Computed values

According to rigid-ion Morse (force field), MgO (shear strain of +1.5% between the [001] and [110] directions) has a strain energy of 0.703 meV/atom and a shearing stress (τ) of 1.577 GPa.